DFT results

Within r2SCAN with spin–orbit coupling, Mn1 Ni9 V2 (space group P4/mmm) is found to have an orbital contribution to the V magnetic moment with spins oriented along the c axis of -0.003 Bohr magnetons and a m_orb(V) for M ∥ a of 0.000 Bohr magnetons. Within HSE06 hybrid DFT, Bi1 Se2 Tl1 (space group R-3m) is found to have a m*_DOS,h (HSE06) of 0.16 mₑ, an electron density-of-states effective mass (HSE06) of 0.12 mₑ, a hole Fermi surface complexity factor (HSE06) of 0.8, a hole mass mh along the lowest-mass direction with the HSE06 hybrid functional of 0.18 mₑ, a largest eigenvalue of the HSE06 hole effective mass tensor of 0.19 mₑ and a min[E_VB1(k) − E_VB2(k)] for the top two valence bands near the VBM (HSE06) of 0.78 eV.